Simulation summary

With r2SCAN+rVV10, we obtain for La4PdPtI2 (space group P2/m) a mean Bader charge (La) of 1.44 e, a mean Bader charge (Pd) of -1.90 e, a mean Bader charge (Pt) of -2.20 e and a mean Bader charge (I) of -0.84 e.
Calculations on Pt5Cu6Ag (space group Cmmm) with r2SCAN yield a mean Bader charge (Pt) of -0.46 e, a mean Bader charge (Cu) of 0.37 e and a mean Bader charge (Ag) of 0.06 e.